Simulation summary

LaCu2GeP (P4/nmm, #129) by DFT-r2SCAN → La 5d orbital occupancy per atom 2.3, La 4f orbital occupancy per atom 0.2, DOS-weighted average of E − EF over occupied La 4f states -2.25 eV, Cu 3d orbital occupancy per atom 9.7, DOS-weighted average of E − EF over occupied Cu 3d states -3.69 eV, Ge 4s orbital occupancy per atom 1.5
V7Ir (I4/mmm, #139) by DFT-r2SCAN → V 3d orbital occupancy per atom 4.0, DOS-weighted average of E − EF over occupied V 3d states -1.47 eV, Ir 5d orbital occupancy per atom 7.8, DOS-weighted average of E − EF over occupied Ir 5d states -4.02 eV